Computed values

We ran BLYP on SrAg₂Se₂ in R3̄m, #166 and found that its E − E(P3̄m1) is 63.97 meV/atom.